First-principles data

WVS4 [Pmmn, No. 59] was studied in rev-vdW-DF2, where its unit cell volume equals 209.8 Å³ and its number of atoms in the cell equals 12. Sc3Te2S2 [C2/m, No. 12] was studied in r2SCAN+rVV10, where its unit cell volume (Z = 2) equals 328.7 Å³ and its volume per atom equals 23.48 Å³. MgZr6Sn [P-6m2, No. 187] was studied in DFT (PBEsol), where its unit cell volume (Z = 1) equals 172.7 Å³. SrZrO3 [P4mm] was studied in r2SCAN meta-GGA, where its unit cell volume equals 71.55 Å³, its number of atoms in the cell equals 5 and its volume per atom equals 14.31 Å³. Within r2SCAN+U, TlCoScF6 [C2/m, No. 12] is found to have a unit cell volume of 608.8 Å³ and a number of formula units Z of 4. Within HSE06+D3, LiHgCdInS4 [P2/m, No. 10] is found to have a unit cell volume of 361.1 Å³ and a number of formula units Z of 2. Within r2SCAN meta-GGA, Al3In2N5 [R-3m] is found to have a unit cell volume (hexagonal axes, 30 atoms) of 299.5 Å³. V5N2H4 [I4/mmm, No. 139] was studied in DFT (PBE), where its unit cell volume equals 173.1 Å³ and its number of atoms in the cell equals 22.